Simulation summary

## Zn2HgMgSe4 (space group I-42m), N(Se)
HSE results
remark: further charges may be stable
transition level (+1/-1) above Ev: 0.10 eV
transition level (+1/-1) below Ec: 1.88 eV

## CuAuSe4 (space group P21/m), Cl on Se's site, site 2e at 0.65 0.25 0.07, in the growth that favours it most
r2SCAN with HSE06 band edges results
remark: further charges may be stable
ΔEf(q = +1) with the Fermi energy at the VBM: 0.83 eV
ΔEf(q = 0) with the Fermi energy at the VBM: 1.30 eV
ΔEf(q = -1) with the Fermi energy at the VBM: 2.29 eV

## IrBa2O5 (space group Pnma)
r²SCAN results
vibrational contribution to the free energy at 50 K: 54 meV per atom
vibrational contribution to the free energy at 100 K: 51 meV per atom
vibrational contribution to the free energy at 200 K: 37 meV per atom
vibrational contribution to the free energy at 298 K: 14 meV per atom
vibrational contribution to the free energy at 600 K: -93 meV per atom
vibrational contribution to the free energy at 1000 K: -292 meV per atom

## MnMgSc2C (space group P4/mmm)
r2SCAN + spin-orbit coupling results
magneto-crystalline anisotropy energy density K_MCA: -0.19 MJ/m³
magnetic anisotropy energy (MAE): -0.098 meV per magnetic atom

## PaSe2BrCl (space group P-1)
HSE results
theoretical direct band gap: 1.99 eV

## palladium(II) disulfate (space group P21/c)
r2SCAN shifted to the HSE06 gap results
n(589 nm) nearly ⊥ bc: 1.76
real part of the refractive index for E ∥ b at 589 nm: 1.80
n (λ = 589 nm, E at 6° to c): 1.95

## C12H10N4O3 (space group P-1)
r2SCAN+rVV10 results
electron effective mass mn* (density of states): 3.9 mₑ
effective conduction band density of states (300 K): 1.9e+20 cm⁻³
energy of the next conduction band above the lowest one: 0.25 eV
hole mass: 5.7 mₑ
hole density-of-states effective mass: 7.5 mₑ
hole effective density of states (Nv) at room temperature: 5.1e+20 cm⁻³

## B2 NiTi (space group Pm-3m)
vdW-DF-cx results
density of states N(E) averaged over approximately EF ± 0.2 eV: 1.393 states/eV per atom
⟨vF⟩: 3.407 10⁵ m/s

## Al8Cu2Ni3Rh3 (space group P4/mmm), neutral Rh(Al) (14-fold site), 32-site supercell
AM05 results
density of states N(E) averaged over approximately EF ± 0.4 eV: 0.435 states/eV per atom

## amorphous Ga30Ge10Te44Se16
r2SCAN+rVV10 results
remark: a learned potential made the glass
density: 5.20 g/cm³

## Ni5Ru (space group Cmmm)
r²SCAN results
theoretical band gap: 0.0 eV

## Bi4Sc5S (space group Immm)
r²SCAN results
density: 7.173 g/cm³
average nearest-neighbor distance: 2.882 Å
lattice parameter along the a axis: 4.101 Å
b: 5.911 Å
lattice parameter c: 20.88 Å
mean distance d_avg of the 6 nearest atoms from the S site: 2.801 Å

## YGe on Si(001)
r2SCAN with HSE06 band edges results
Schottky barrier height for electrons: 0.281 eV
Schottky barrier height for holes: 0.838 eV

## Al3In2IrSc3 (space group P-62m)
r²SCAN results
unscreened free-electron (Drude) plasma energy: 3.20 eV
lowest volume plasmon energy Ep: 14.25 eV
absorptance averaged over the solar spectrum in the opaque limit: 48 %
T_vis of a 10 nm film: 26 %
spectral width of the hyperbolic regime: 0.00 eV
average interband contribution to Im(ε) in the 800–2500 nm range: 27

## Nd2Zn3Ge6 (space group Cmcm)
r²SCAN results
density of electronic states at εF: 0.19 per eV per atom

## AgCo4WNb2 (space group Pmmm), lattice fixed to that of Nb2WCo4Ni
GGA-PBEsol results
density of states N(E) averaged over approximately EF ± 0.2 eV: 0.847 states/eV per atom

## Sn3Co3As4 (space group P21/c)
r2SCAN+rVV10 results
E_form: -0.1 eV/atom

## MgBe4SSe4 (space group I-4m2)
HSE results
density: 3.753 g/cm³
average nearest-neighbor distance: 2.241 Å
lattice parameter along the a axis: 3.676 Å
lattice parameter c: 26.73 Å
mean distance d_avg of the 4 nearest atoms from the Mg site: 2.516 Å

## Ni5CaSb3 (space group Cmcm)
r²SCAN results
average net Bader charge per Ca atom: 1.44 e
average net Bader charge per Ni atom: -0.18 e
average net Bader charge per Sb atom: -0.18 e

## sternbergite (Fe2AgS3) (space group Cmce)
r²SCAN results
principal EFG component Vzz at the Ag site: -6.37 ×10²¹ V/m²
EFG asymmetry parameter η at the Ag site: 0.11
principal EFG component Vzz at the Fe site: 5.43 ×10²¹ V/m²
EFG asymmetry parameter η at the Fe site: 0.17

## Zr2Sc3CaN6 (space group C2/m)
r²SCAN results
partial DOS of Ca 3d states at EF per eV and Ca atom: 0.096
partial DOS of Sc 3d states at EF per eV and Sc atom: 0.21
partial DOS of Zr 4d states at EF per eV and Zr atom: 0.31
partial DOS of N 2p states at EF per eV and N atom: 0.046

## ordered In0.5Ga0.5Sb (space group I-42d)
r2SCAN+rVV10 results
net magnetization: 0.0 μ_B/atom

## LiY4BiS8 (space group R3m)
r2SCAN+rVV10 results
hole effective mass in the ab plane: 2.9 mₑ
hole effective mass along the c axis: 0.34 mₑ

## R-3m CaCN2(11-20) on P63/mmc MoTe2(0001)
r2SCAN+rVV10 with HSE06 band edges results
valence band step from MoTe2 to CaCN2: -0.225 eV
conduction band step from MoTe2 to CaCN2: 3.42 eV